DFT results

[MACE-MPA-0+D3(BJ) (machine-learned potential)] Ba₂In₂O₅ (P2₁/c, no. 14): volume of the unit cell = 415.1 Å³, number of formula units Z = 2, volume per atom = 23.06 Å³
[DFT-PBEsol] Ti₂C (P-3m1, no. 164): volume of the unit cell (3 atoms) = 38.83 Å³, volume per atom = 12.94 Å³